Computed values

| Crystal | Symmetry | Method | Remark | Magnetic moment [μB/formula unit] |
|---|---|---|---|---|
| TmRuGe | Pnma, #62 | r2SCAN | 4f moments left out | 0.00 |
| Zn₃FeAlO₆ | R3m, #160 | r2SCAN+U | - | 0.00 |
| Cd₂Si₂BiAs₃ | C2, #5 | HSE06 | - | 0.00 |
| TaRe₄N₃ | P6̄m2, #187 | r2SCAN | - | 0.00 |